Compound	Space group	Functional	Result
barium cerium oxide Ba2Ce2O5	C2/m, #12	r2SCAN+U	electron effective mass at 17° from the normal to the bc plane 0.68 m₀; conduction-band effective mass along b 0.81 m₀; electron effective mass at 17° from the c axis 1.0 m₀
manganese(III) metaphosphate (MnP3O9)	Pccn, #56	r2SCAN+U	conduction-band effective mass along b 0.77 m₀; electron effective mass along the a axis 2.2 m₀
indium hafnium bromide In2HfBr6	R-3, #148	r2SCAN+rVV10	electron effective mass in the ab plane 2.2 m₀; effective mass of electrons along the crystallographic c axis 2.2 m₀
rubidium gold fluoride Rb2AuF6	C2/m, #12	DFT (r2SCAN)	electron effective mass along the a axis 2.9 m₀; conduction-band effective mass along b 4.6 m₀
YbBO3	R-3c	DFT (r2SCAN)	electron effective mass in the ab plane 23 m₀; effective mass of electrons along the crystallographic c axis 21 m₀
V3SI3Br4	Cm	r2SCAN+U+rVV10	conduction-band effective mass along b 5.4 m₀; electron effective mass at 15° from the normal to the bc plane 5.6 m₀; electron effective mass at 15° from the c axis 16 m₀
barium bismuth fluoride BaBiF6	R-3m, #166	DFT (r2SCAN)	electron effective mass in the ab plane 2.9 m₀; effective mass of electrons along the crystallographic c axis 1.2 m₀
GdAsTe	Pnma, #62	r2SCAN+rVV10	conduction-band effective mass along b 0.21 m₀; effective mass of electrons along the crystallographic c axis 0.25 m₀; electron effective mass along the a axis 0.30 m₀
Rb2SnCl4F2	C2/m, #12	r2SCAN+rVV10	conduction-band effective mass along b 0.52 m₀; effective electron mass at 13° to the a direction 1.1 m₀; me* (13° from c*) 2.0 m₀
Rb5CuO2Te	P4/mmm, #123	r2SCAN+rVV10	electron effective mass in the ab plane 1.4 m₀; effective mass of electrons along the crystallographic c axis 0.49 m₀
cesium actinium oxide Cs3AcO3	Imma, #74	r2SCAN+rVV10	effective mass of electrons along the crystallographic c axis 0.41 m₀; conduction-band effective mass along b 0.42 m₀; electron effective mass along the a axis 0.50 m₀
sodium niobium oxide NaNbO2	P63/mmc, #194	DFT (r2SCAN)	electron effective mass in the ab plane 1.8 m₀; effective mass of electrons along the crystallographic c axis 1.2 m₀
Tl3Mn2GeCl9	P-3m1, #164	r2SCAN+U+rVV10	electron effective mass in the ab plane 0.47 m₀; effective mass of electrons along the crystallographic c axis 0.50 m₀
SrFeIO6	P312, #149	DFT (r2SCAN)	electron effective mass in the ab plane 2.3 m₀; effective mass of electrons along the crystallographic c axis 11 m₀
CaSn(SO4)2	P-3m1, #164	DFT (r2SCAN)	electron effective mass in the ab plane 1.1 m₀; effective mass of electrons along the crystallographic c axis 19 m₀
sodium scandium chromium telluride Na4Sc3CrTe8	R-3m, #166	r2SCAN+rVV10	electron effective mass in the ab plane 0.74 m₀; effective mass of electrons along the crystallographic c axis 1.5 m₀
cesium lanthanum iron sulfide CsLaFeS3	P21/m, #11	r2SCAN+rVV10	conduction-band effective mass along b 13 m₀; electron mass 12° off the [101] direction 49 m₀